First-principles data

MACE-MPA-0 (machine-learned potential) run on Na2TiTeO6 in Fm-3m finished: formation enthalpy = -2.04 eV/atom